DFT results

* In1 Sb1 Se1 (#6): MPB, on r2SCAN+rVV10 with the gap of HSE06 minimum center-to-center spacing of two waveguides at a wavelength of 1550 nm 1198 nm
* Ba3Ti2O7 (Fmm2), Ba vacancy, site 8c at 0 0.18 0.0: r2SCAN with HSE06 band edges (remark: further charges may be stable) trap level Et − Ev (0/-) 0.64 eV, trap depth Ec − Et (0/-) 3.23 eV, trap level Et − Ev (-/2-) 0.74 eV, trap depth Ec − Et (-/2-) 3.13 eV